Simulation summary

compound; space group; case; method; remark; result
FrV(PO4)2; #12; -; r²SCAN+U; -; "EFG tensor eigenvalue V_zz for P -4.87 ×10²¹ V/m²; electric field gradient asymmetry η at the phosphorus nucleus 0.29"
Ca2Ni7AlP3; #119; -; r2SCAN; -; "calcium 3d density of states at the Fermi energy per eV per calcium atom 0.16; nickel 3d density of states at the Fermi energy per eV per nickel atom 0.60; aluminum 3p density of states at the Fermi energy per eV per aluminum atom 0.25; phosphorus 3p density of states at the Fermi energy per eV per phosphorus atom 0.33"
Ag2In2SeS3; #5; -; r²SCAN+rVV10; -; "ρ_calc 5.15 g/cm3; energy above the convex hull of competing phases 5 meV atom⁻¹; atomisation energy per atom 3.47 eV atom⁻¹"
MgCdHgSnO4; Cm; -; r2SCAN; -; mean distance between the tin site and the 4 closest atoms 2.058 Å
Pb3ZrTi2O9; Cm; electrons; r²SCAN + SOC; -; "thermoelectric power (TEP) at 300 K with doping of 1e+18 per cubic centimetre -619 μV K⁻¹; thermoelectric power (TEP) at 300 K with doping of 1e+19 per cubic centimetre -421 μV K⁻¹; thermoelectric power (TEP) at 300 K with doping of 1e+20 per cubic centimetre -223 μV K⁻¹; thermoelectric power (TEP) at 300 K with doping of 1e+21 per cubic centimetre -53 μV K⁻¹"
SrCaAuGa; #160; -; optB86b-vdW; -; "electronic DOS in a window of about ±0.2 eV centered on the Fermi energy 0.746 states/eV per atom; avg. Fermi velocity v_F 4.014 10⁵ m/s"
Mg2CuAuBi2; #6; -; r2SCAN; -; volume 23.0 Å³ per atom
Li3Cr4O8; #166; -; HSE06; -; computed direct band gap 2.05 eV
CaGaO(BO3); #37; O interstitial; HSE06; further charges may be stable; "ε(+1/0) − E_v 1.64 eV; donor ionization energy (+1/0) 4.21 eV; ε(0/−2) − E_v 3.26 eV; E_c − ε(0/−2) 2.60 eV"
cubic gallium nitride (110) covered by cubic potassium hydride (110); -; -; r²SCAN+rVV10 with HSE06 band edges; -; "valence band offset (KH relative to GaN) -1.27 eV; conduction band offset (KH relative to GaN) 0.236 eV"
Ga2AlBP4; #111; -; PET-OMat-S (machine-learned potential); -; lowest zone-center optical phonon frequency (negative if imaginary) 108.4 cm-1
GaAl3SbAs3; #25; -; PBEsol; -; enthalpy of formation -0.32 eV atom⁻¹
NaAgSe; #129; -; r2SCAN; -; volume 21.7 Å³ per atom
KAgHgBr6; #1; -; r²SCAN+rVV10 shifted to the HSE06 gap; -; "refractive index extrapolated to infinite wavelength 2.20; optical permittivity ε_opt 4.84; real part of the complex refractive index at 589 nm 2.47; double refraction at long wavelengths 0.814; Δn at 589 nm 1.293; threshold energy for direct absorption of 1 per micrometer 2.65 eV"
Ca3Al2O6; I4/mmm; Al on Ca's site, site 2a at 0 0 0; DD-RSH-CAM; -; "ε(+1/0) − E_v 4.98 eV; donor ionization energy (+1/0) 0.91 eV; acceptor ionization energy (0/−1) 5.41 eV; E_c − ε(0/−1) 0.47 eV"
CsZnBP2O8; #2; -; r²SCAN shifted to the HSE06 gap; -; "threshold energy for direct absorption of 1 per micrometer 7.53 eV; computed optical absorption onset relative to E_g 0.51 eV; threshold energy for direct absorption of 10 per micrometer 8.42 eV; 589 nm absorption coefficient due to k-conserving transitions 0.00 per μm; ideal solar conversion efficiency of a 0.5 micron thick PV cell without phonon-assisted absorption 0.0 %"
Hf4GaGeC2; #187; -; PET-OMat-S (machine-learned potential); -; volume 16.2 Å³ per atom
Cs2Ag3In; #51; -; r2SCAN; -; "line resistivity at 8 nm linewidth and 300 K (square cross-section, r2SCAN with any spin-orbit coupling correction) 128.7 μΩ·cm; Drude momentum relaxation time of electrons at 300 K in r2SCAN, with any spin-orbit coupling correction included 34.3 fs; r2SCAN Ziman electron-phonon resistivity at 77 K, SOC-corrected where applicable 12.64 μΩ·cm; Drude plasma energy at the r2SCAN level, with any correction for the spin-orbit interaction 1.60 eV; relative increase in electron-phonon resistivity with temperature at 300 K in r²SCAN (spin-orbit correction included, if any) 0.339 % per K; maximum-to-minimum directional resistivity ratio 1.10"
Ag2PdCoF6; #2; (110) slab, 6.4-Å-thick slab; PBEsol; -; largest on-site spin moment 2.845 Bohr magnetons
NaMnCl4; #13; (010) slab; r²SCAN+rVV10; -; surface energy γ 0.20 J/m2
Co2AlGe; #51; -; r2SCAN; -; "highest magnetic moment on any atom 0.82 Bohr magnetons; magnetisation μ_0M 0.34 T; magnitude of the spin polarization at the Fermi level 39 %; energy change from FM to the most stable non-FM ordering 49 meV per magnetic atom"
Zn2Ge5N8; #31; temperature: 300; HSE06; -; "κ_L along the highest-κ_L direction (BTE, HSE06, 300 K) 79.24 W/m·K; directionally averaged lattice thermal conductivity κ_L of the isotopically pure crystal at 300 K from the HSE06 phonon BTE 68.61 W/m·K; HSE06-BTE ratio of four-phonon to total scattering for heat-conducting modes at T = 300 K 2.6 %; mean free path above which phonons carry half of the heat at 300 K (Boltzmann transport, HSE06) 449.5 nm; aa component of the lattice thermal conductivity tensor at 300 K (phonon Boltzmann equation, DFT-HSE06) 63.22 W/m·K; phononic thermal conductivity κ_ph parallel to the crystallographic b axis at 300 K from the BTE at the HSE06 level 44.73 W/m·K"
tetragonal Th2N2Te (101) covered by cubic strontium fluoride (111); -; -; r²SCAN+rVV10 with HSE06 band edges; -; "valence band offset (SrF2 relative to Th2N2Te) -6.50 eV; conduction band offset (SrF2 relative to Th2N2Te) 0.53 eV"
ScAuGe; #186; electron transport; HSE06 + SOC; -; "thermoelectric power (TEP) at 900 K with doping of 1e+18 per cubic centimetre 10 μV K⁻¹; thermoelectric power (TEP) at 900 K with doping of 1e+19 per cubic centimetre 9 μV K⁻¹; thermoelectric power (TEP) at 900 K with doping of 1e+20 per cubic centimetre 2 μV K⁻¹; thermoelectric power (TEP) at 900 K with doping of 1e+21 per cubic centimetre -49 μV K⁻¹"